Q: What does r²SCAN give for ThCo4B (space group #191) (remark: the magnetic order is undecided)?
A: The max. atomic moment is 1.80 μ_B, the spontaneous magnetization is 0.52 T, the abs(P(E_F)) is 55 % and the E(lowest non-FM order) − E(FM) is 3 meV per magnetic atom.